Computed values

Task: estimate the r2SCAN + SOC result for Rb4Zr3Te16 in C2/c.
Answer: spin splitting of the valence band 0.00 meV, valence-band spin-splitting coefficient α 0.00 eV Å, energy separation of the spin-split conduction bands 0.00 meV and conduction band spin splitting parameter αc 0.00 eV Å

Q: What does r2SCAN + SOC give for RhSbS in Pca21?
A: The spin splitting of the valence band is 58 meV and the energy separation of the spin-split conduction bands is 26 meV.